1. triclinic C14H10O2 in P-1: r2SCAN+rVV10 shifted to the HSE06 gap refractive index at 589 nm (nearly perpendicular to the bc plane) 1.57, refractive index at 589 nm (at 55° from b) 2.18, refractive index at 589 nm (at 34° from c) 2.21
2. Y3Mg3PdAg2 in P-62m: r2SCAN meta-GGA bulk modulus 66 GPa
3. orthorhombic SnSi5C3Ge3 in Pmm2, phosphorus replacing carbon (site 1 of 3), site fraction 1/12: GFN1-xTB (tight binding) density of states within about 0.4 eV of the Fermi level 0.097 states/eV per atom
4. ZrRhIrSn in I-4m2: r2SCAN meta-GGA (remark: metallic, and in good metals electrons carry most of the heat) bulk over shear modulus 2.62, longitudinal sound speed 4.98 km/s, transverse sound speed 2.51 km/s, mean sound speed 2.81 km/s, Debye temperature 325 K, minimum lattice thermal conductivity 0.84 W/(m K)
5. tetragonal intermetallic CuAu6Zn2 in P42/mnm: r2SCAN meta-GGA density 15.85 g/cm³, energy above competing phases 2 meV/atom, cohesive energy 3.18 eV/atom, states at Fermi level 0.27 per eV per atom
6. tetragonal magnesium cadmium telluride MgCd4Te5 in I-4m2, biaxially strained by -3% in the (001) plane: PET-OMat-S (machine-learned potential) lowest optical phonon at the zone centre (negative if imaginary) 27.88 cm⁻¹
7. oP10-chromium tetraboride: r2SCAN meta-GGA highest phonon energy 120 meV
8. orthorhombic intermetallic CoNi2 in Immm: r2SCAN meta-GGA field gradient Vzz (Co) -2.72 ×10²¹ V/m², field gradient's asymmetry (Co) 0.14, quadrupole coupling size (Co) 27.6 MHz, highest NQR line (Co) 5.90 MHz, field gradient Vzz (Ni) 0.17 ×10²¹ V/m², field gradient's asymmetry (Ni) 0.26
9. orthorhombic Sb2Se3 in Pnma, O on Se's site, site 4c at 0.24 0.25 0.23, in the growth that favours it most: r2SCAN+rVV10 with HSE06 band edges (remark: The perfect crystal gains by a distortion that a defect or a carrier set off in another calculation, so it is probably unstable at 0 K, and these numbers are for the undistorted form) formation energy with Fermi level in mid gap 0.43 eV
10. tetragonal titanium aluminum antimonide Ti2AlSb3 in P-4m2: r2SCAN meta-GGA field gradient Vzz (Ti) 1.48 ×10²¹ V/m², field gradient's asymmetry (Ti) 0.63, quadrupole coupling size (Ti) 8.82 MHz, highest NQR line (Ti) 1.81 MHz, field gradient Vzz (Al) -2.61 ×10²¹ V/m², field gradient's asymmetry (Al) 0.00
11. rhombohedral MgAcGeBr in R-3m, at a pressure of 0.5 GPa: rVV10 lowest optical phonon at the zone centre (negative if imaginary) 36.03 cm⁻¹
12. tetragonal CO2 (carbon dioxide) in P42/mnm, at a pressure of 6 GPa: evGW0@r2SCAN (remark: doubtful: the step to a band edge, which was taken from another method's bands, may not hold here) calculated band gap 10.65 eV
13. monoclinic intermetallic Mg4Ag5Ga2 in C2/m: r2SCAN meta-GGA volume 17.8 Å³ per atom
14. monoclinic C4H18CaCl2O8 in C2/c: r2SCAN+rVV10 shear modulus 9.1 GPa, Young's modulus 24.0 GPa, Poisson ratio 0.32, density 1.70 g/cm³, hydrostatic bulk modulus 19.9 GPa, universal anisotropy index 1.6
15. Cs7Pt4AuBr8Cl16 in Cmm2: HSEsol magnetic moment 0.00 μB per atom
16. monoclinic calcium copper iridium oxide Ca3CuIrO6 in C2/c, (110) surface plane, top layer CaO, then O, from the bulk band edges: r2SCAN meta-GGA surface ionization energy 3.80 eV
17. monoclinic CaSn(PO4)2 in C2/m: r2SCAN meta-GGA hole mass (along b) 1.6 m_e, hole mass (at 16° from [10−1]) 1.7 m_e, hole mass (at 10° from [101]) 19 m_e
18. triclinic ReTe2 (rhenium ditelluride) in P-1: r2SCAN+SOC valence spin splitting 0.00 meV, valence spin splitting coefficient α 0.00 eV Å, conduction spin splitting 0.00 meV, conduction spin splitting coefficient α 0.00 eV Å
19. tetragonal scandium iron germanide ScFeGe in I4/mmm: r2SCAN meta-GGA (remark: metallic, and in good metals electrons carry most of the heat) bulk over shear modulus 1.67, longitudinal sound speed 5.71 km/s, transverse sound speed 3.29 km/s, mean sound speed 3.66 km/s, Debye temperature 427 K, minimum lattice thermal conductivity 1.1 W/(m K)
20. tetragonal intermetallic V2Pt3Zn in P4/mmm, uniaxial [001] strain of -1.5%: PBEsol+DMFT largest lasting moment of a d shell in the paramagnet 0.431 μB, largest instantaneous moment of a d shell 1.958 μB, mass enhancement of the quasiparticles 1.383
21. CaBr2 (110)/SnSe (100) (Pnma) stack: r2SCAN+rVV10 with HSE06 band edges valence offset (film less substrate) -3.63 eV, conduction offset (film less substrate) 1.27 eV
22. monoclinic Nb2TaSiGe5 in C2, +2.4% biaxial (001) strain at constant perpendicular cell length: PBEsol+DMFT largest lasting moment of a d shell in the paramagnet 0.029 μB, largest instantaneous moment of a d shell 1.730 μB, mass enhancement of the quasiparticles 1.054
23. ZrTa5 in Cmmm: r2SCAN meta-GGA wavelength (dip in reflectance) 520 nm, reflectance (dip in reflectance) 37 %
24. cubic plutonium germanide PuGe3 in Pm-3m: r2SCAN meta-GGA density 9.94 g/cm³; vs lab value: density 10.07 g/cm³ (AuCu3 type, X-ray)